1. Ca3 Ga2 P4 in C2/c, Cr<sub>Ga</sub>, in the growth that favours it most: r²SCAN with HSE06 band edges energy of formation for net charge +2 with the electron chemical potential at the VBM 0.79 eV, energy of formation for net charge +1 with the electron chemical potential at the VBM 0.39 eV, energy of formation for net charge 0 with the electron chemical potential at the VBM 0.66 eV, energy of formation for net charge -1 with the electron chemical potential at the VBM 1.31 eV, energy of formation for net charge -2 with the electron chemical potential at the VBM 2.52 eV, energy of formation for net charge -3 with the electron chemical potential at the VBM 4.65 eV
2. Li4UO5 in I4/m, Zn on Li's site, in the growth that favours it most: r²SCAN with HSE06 band edges (remark: further charges may be stable) energy of formation for net charge +1 with the electron chemical potential at the VBM -2.22 eV, energy of formation for net charge 0 with the electron chemical potential at the VBM 0.61 eV
3. La2 O8 S2 Ta3 in Pnnm, C<sub>O</sub>, site 4g at 0.13 0.55 0, in the growth that favours it most: r²SCAN with HSE06 band edges (remark: further charges may be stable) energy of formation for net charge -1 with the electron chemical potential at the VBM 3.04 eV, energy of formation for net charge -2 with the electron chemical potential at the VBM 3.82 eV
4. huntite CaMg<sub>3</sub>(CO<sub>3</sub>)<sub>4</sub>, v<sub>O</sub>, site 18f at 0.01 0.21 0.18, in the growth that favours it most: r²SCAN with HSE06 band edges (remark: further charges may be stable) energy of formation for net charge +2 with the electron chemical potential at the VBM -2.62 eV, energy of formation for net charge +1 with the electron chemical potential at the VBM -0.04 eV, energy of formation for net charge 0 with the electron chemical potential at the VBM 2.48 eV, energy of formation for net charge -1 with the electron chemical potential at the VBM 8.26 eV, energy of formation for net charge -2 with the electron chemical potential at the VBM 14.75 eV